First-principles data

U2PaS6 in Immm | r2SCAN meta-GGA | electronic density of states N(EF) with SO coupling 0.45 per eV per atom